Calculated properties

cubic Ge4 Si1 Sn3 in No. 215
functional: GGA-PBEsol
volume of the conventional unit cell: 212.7 Å³
number of formula units Z: 1

tetragonal Ge1 N4 Si1 Sr2 in No. 82
functional: r²SCAN
volume of the conventional unit cell (16 atoms): 219.4 Å³
volume per atom: 13.71 Å³